Calculated properties

Crystal; Space group; System; Functional; Result
Hf2Ge; I4/mcm, no. 140; [001], [110] shear strain component = +1.5%; hybrid DFT (HSE06); softest optical mode frequency at q = 0 (negative if unstable) 80.41 cm⁻¹
Au(111)/CaO2H2(0001) stack; -; -; r2SCAN+rVV10; "shortest interfacial contact distance 2.35 angstrom; interface dipole potential step ΔV 0.924 eV"
tungsten dichloride dioxide (WO2Cl2); Pmc21, no. 26; n-type carriers; r2SCAN + spin-orbit coupling; "maximum PF/τ at 300 K 7.6 ×10¹⁰ W/(m K² s); maximum PF/τ at 600 K 14 ×10¹⁰ W/(m K² s); maximum PF/τ at 900 K 21 ×10¹⁰ W/(m K² s)"
Ta5Pd; Cmmm, no. 65; -; HSE03; softest optical mode frequency at q = 0 (negative if unstable) 91.48 cm⁻¹
RbKSn2As2; P3m1, no. 156; -; r2SCAN+rVV10 shifted to the HSE06 gap; "ordinary index n_o at 589 nm (E ⊥ c) 4.03; c-axis refractive index at 589 nm 2.92"
MgNi4O8; R-3m; -; r2SCAN+U; maximum sphere-projected spin moment 1.71 μB
RuVO4; I41md, no. 109; -; DFT (r2SCAN); magnetic moment 0.2 μ_B/atom
Cu2CdGeTe2Se2; C2; neutral Te vacancy; DFT (r2SCAN); vacancy-induced change in total magnetic moment 0.00 μB